Formula  Symmetry  Method  Result
Cd2Zn3SeTe4  Imm2, #44  revPBE+D3  volume of the unit cell 587.4 Å³; number of formula units Z 2; volume per atom 29.37 Å³
TaNb2Te6H3  Cm, #8  SCAN+rVV10  unit cell volume 490.0 Å³; number of formula units Z 2
BaSr2Ca3  P4/mmm, #123  r2SCAN+SOC  unit cell volume (Z = 1) 307.1 Å³; volume per atom 51.18 Å³
O  R-3, #148  r2SCAN+D4  unit cell volume (hexagonal axes, 18 atoms) 222.1 Å³; volume per atom 12.34 Å³
Mg4Au3Ga  R-3m, #166  r2SCAN  unit cell volume (hexagonal axes) 422.7 Å³; number of formula units Z 3; volume per atom 17.61 Å³
Sc2O2ClBr  Pmm2, #25  rVV10  unit cell volume 117.5 Å³; number of formula units Z 1
rhombohedral PrAlO3  -  HSE06+D3  unit cell volume (hexagonal axes, Z = 6) 312.3 Å³
Li3MnSbO6  C2, #5  r2SCAN+U  cell volume 219.8 Å³; number of formula units Z 2
SrAu2Zn2  P4/nmm  r2SCAN  volume of the conventional unit cell 212.5 Å³; number of formula units Z 2
Sr2RhAuN  P4/mmm, #123  HISS+SOC  conventional cell volume 109.5 Å³; number of atoms in the cell 5
Sr2Co2O5  P4/mmm, #123  PBE  volume of the conventional unit cell (9 atoms) 112.5 Å³; volume per atom 12.50 Å³
Ru2Al3  I4/mmm  PET-OMAD-S (machine-learned potential)  unit cell volume (10 atoms) 134.3 Å³; volume per atom 13.43 Å³
LiAgB2C2  P-3m1, #164  PBE  cell volume V 53.21 Å³; number of formula units Z 1
AlGaAs2  Cm, #8  PET-MAD-S 1.6+D3(BJ) (machine-learned potential)  cell volume V (8 atoms) 180.4 Å³
Cs2Rb3NaSe3  Amm2, #38  r2SCAN+rVV10  conventional cell volume (18 atoms) 662.4 Å³
MgPb2SnSe2S2  P2/m  r2SCAN  unit cell volume 203.1 Å³; number of atoms in the cell 8; volume per atom 25.39 Å³
Sc2PBr  P4/mmm, #123  PBEsol  volume of the unit cell 72.12 Å³; number of formula units Z 1; volume per atom 18.03 Å³
Hg2PBr  P3m1, #156  PBE  unit-cell volume (4 atoms) 108.8 Å³
Mg2CdHgSe4  I-4, #82  WC  conventional cell volume 442.0 Å³; number of formula units Z 2
Ta2MnNi6Ga3  I4/mmm, #139  r2SCAN  volume of the conventional unit cell (Z = 2) 306.0 Å³
CsAlH2  Cmcm, #63  HSE06  volume of the unit cell 385.0 Å³; number of atoms in the cell 16; volume per atom 24.06 Å³
AgAsSe2  R-3m  PBE  unit cell volume (hexagonal axes, Z = 3) 262.0 Å³
Ba3Au4In7  C2/m, #12  r2SCAN  unit cell volume (28 atoms) 748.7 Å³; volume per atom 26.74 Å³
BiSbO4  I41/amd  LAK  unit cell volume 387.6 Å³; number of formula units Z 4
CaMoO4  P2/c, #13  r2SCAN  unit-cell volume (Z = 2) 154.3 Å³; volume per atom 12.86 Å³
RbZn4As3  P4/mmm, #123  HSE06  cell volume V (8 atoms) 183.0 Å³
NaRh2SiP  I4mm, #107  r2SCAN  volume of the unit cell 156.7 Å³; number of atoms in the cell 10; volume per atom 15.67 Å³
GdScWO6  Pna21, #33  HSE06  unit-cell volume 443.9 Å³; number of atoms in the cell 36
BaIr2Ga2  I4/mmm, #139  r2SCAN  unit-cell volume 205.7 Å³; number of atoms in the cell 10
MgCdZn3Se5  Imm2, #44  LDA  cell volume 469.9 Å³; number of formula units Z 2
Cs2CuNbSe4  Fddd  PBE  unit cell volume 2282 Å³; number of atoms in the cell 64; volume per atom 35.65 Å³
PbTi2SnO6  P4/mmm, #123  r2SCAN  unit cell volume 121.0 Å³; number of atoms in the cell 10; volume per atom 12.10 Å³